DFT results

| Formula | Space group | Functional | Unit cell volume (6 atoms) [Å³] |
|---|---|---|---|
| hexagonal Ni₂In | P6₃/mmc | PBE | 84.44 |